First-principles data

formula  symmetry  functional  result
Ba2ZnAl4Si3  P-4m2  r2SCAN  cell volume 218.4 Å³; number of formula units Z 1
BaAu₂P₂  I4/mmm, No. 139  PBEsol  conventional cell volume (Z = 2) 204.1 Å³; volume per atom 20.41 Å³
AlIn₃N₂PAs  P1, No. 1  r2SCANh  unit cell volume (8 atoms) 150.6 Å³; volume per atom 18.82 Å³
Mg4NCl5  C2/m  r2SCAN+rVV10  conventional cell volume (Z = 2) 363.8 Å³; volume per atom 18.19 Å³